| crystal | symmetry | functional | result |
|---|---|---|---|
| PuTe3 | Cmcm | r²SCAN+rVV10 | E_exf 22.8 meV/Å²; exfoliation energy without dispersion correction 5.08 meV/Å² |
| TlGeF3 | P21/m, no. 11 | r²SCAN+rVV10 | E_exf 20.3 meV/Å²; exfoliation energy per atom 56 meV/atom; ionization potential of the 2D sheet 6.58 eV |